hexagonal barium ferroniobate (Ba2FeNbO6) (P6_3/mmc); r²SCAN+U shifted to the HSE06 gap; long-wavelength index of refraction 2.18; electronic dielectric constant 4.74; refractive index at 589 nm 2.25; birefringence in the long-wavelength limit 0.020; birefringence at 589 nm 0.029; Abbe's number 20
monoclinic PdLi4GeO6 (C2); r²SCAN shifted to the HSE06 gap; long-wavelength index of refraction 2.14; electronic dielectric constant 4.60; refractive index at 589 nm 2.23; birefringence in the long-wavelength limit 0.171; birefringence at 589 nm 0.204; Abbe's number 17